r²SCAN+rVV10 gives Ce4GePo3 (space group I4/mmm, #139) a cohesive energy E_c of 4.85 eV atom⁻¹, a DOS(E_F) of 0.71 per eV per atom, a Sommerfeld constant without mass enhancement of 13.44 mJ/(mol K²), a ρ_calc of 7.71 g/cc and a formation energy with SOC of -1.150 eV atom⁻¹.
r²SCAN gives V2AlN (space group P63/mmc, #194) a cohesive energy E_c of 5.33 eV atom⁻¹, a DOS(E_F) of 0.50 per eV per atom, a Sommerfeld constant without mass enhancement of 4.72 mJ/(mol K²) and a ρ_calc of 5.08 g/cc.
r²SCAN predicts that Ti6Mn5Pt (space group Immm, #71) has a cohesive energy E_c of 4.47 eV atom⁻¹, a DOS(E_F) of 0.58 per eV per atom, a Sommerfeld constant without mass enhancement of 16.4 mJ/(mol K²), a ρ_calc of 7.62 g/cc and a formation energy with SOC of -0.310 eV atom⁻¹.
r²SCAN gives Pu2RhCu3 (space group R-3m, #166) a cohesive energy E_c of 4.22 eV atom⁻¹, a DOS(E_F) of 0.81 per eV per atom, a Sommerfeld constant without mass enhancement of 11.52 mJ/(mol K²), a ρ_calc of 12.98 g/cc and a formation energy with SOC of -0.279 eV atom⁻¹.
r²SCAN gives In8Bi (space group I4/mmm, #139) a cohesive energy E_c of 2.35 eV atom⁻¹, a DOS(E_F) of 0.47 per eV per atom, a Sommerfeld constant without mass enhancement of 10.08 mJ/(mol K²), a ρ_calc of 7.60 g/cc and a formation energy with SOC of 0.037 eV atom⁻¹.
r²SCAN predicts that TaV4Al3 (space group Pmmm, #47) has a cohesive energy E_c of 4.89 eV atom⁻¹, a DOS(E_F) of 0.52 per eV per atom, a Sommerfeld constant without mass enhancement of 9.84 mJ/(mol K²), a ρ_calc of 6.47 g/cc and a formation energy with SOC of -0.217 eV atom⁻¹.
r²SCAN predicts that V3Al2N (space group P4132, #213) has a cohesive energy E_c of 5.04 eV atom⁻¹, a DOS(E_F) of 0.39 per eV per atom, a Sommerfeld constant without mass enhancement of 5.58 mJ/(mol K²) and a ρ_calc of 5.13 g/cc.
r²SCAN predicts that KEuFe4P4 (space group P4/mmm) has a cohesive energy E_c of 4.17 eV atom⁻¹, a DOS(E_F) of 0.72 per eV per atom, a Sommerfeld constant without mass enhancement of 17.1 mJ/(mol K²) and a ρ_calc of 4.99 g/cc.
r²SCAN predicts that PdIn4 (space group I4/mmm, #139) has a cohesive energy E_c of 3.00 eV atom⁻¹, a DOS(E_F) of 0.43 per eV per atom, a Sommerfeld constant without mass enhancement of 5.10 mJ/(mol K²) and a ρ_calc of 7.65 g/cc.
r²SCAN predicts that Co14RhIr (space group P4/mmm, #123) has a cohesive energy E_c of 4.91 eV atom⁻¹, a DOS(E_F) of 0.71 per eV per atom, a Sommerfeld constant without mass enhancement of 26.7 mJ/(mol K²), a ρ_calc of 10.19 g/cc and a formation energy with SOC of 0.010 eV atom⁻¹.
r²SCAN gives MgIn5 (space group Cmmm, #65) a cohesive energy E_c of 2.32 eV atom⁻¹, a DOS(E_F) of 0.42 per eV per atom, a Sommerfeld constant without mass enhancement of 5.88 mJ/(mol K²) and a ρ_calc of 6.63 g/cc.
r²SCAN predicts that AgIn5Ga (space group C2/c) has a cohesive energy E_c of 2.50 eV atom⁻¹, a DOS(E_F) of 0.41 per eV per atom, a Sommerfeld constant without mass enhancement of 6.86 mJ/(mol K²) and a ρ_calc of 7.43 g/cc.
r²SCAN gives Sr2Ir2CuSi3 (space group Amm2, #38) a cohesive energy E_c of 5.19 eV atom⁻¹, a DOS(E_F) of 0.42 per eV per atom, a Sommerfeld constant without mass enhancement of 7.92 mJ/(mol K²), a ρ_calc of 7.76 g/cc and a formation energy with SOC of -0.708 eV atom⁻¹.
r²SCAN predicts that InSn (space group P21/m, #11) has a cohesive energy E_c of 2.76 eV atom⁻¹, a DOS(E_F) of 0.48 per eV per atom, a Sommerfeld constant without mass enhancement of 2.26 mJ/(mol K²), a ρ_calc of 7.13 g/cc and a formation energy with SOC of 0.066 eV atom⁻¹.
r²SCAN predicts that AgIn8Ga2 (space group Immm, #71) has a cohesive energy E_c of 2.46 eV atom⁻¹, a DOS(E_F) of 0.42 per eV per atom, a Sommerfeld constant without mass enhancement of 10.8 mJ/(mol K²) and a ρ_calc of 7.26 g/cc.
r²SCAN gives YRh2Sn (space group P63/mmc) a cohesive energy E_c of 5.35 eV atom⁻¹, a DOS(E_F) of 0.62 per eV per atom, a Sommerfeld constant without mass enhancement of 5.88 mJ/(mol K²), a ρ_calc of 8.87 g/cc and a formation energy with SOC of -0.779 eV atom⁻¹.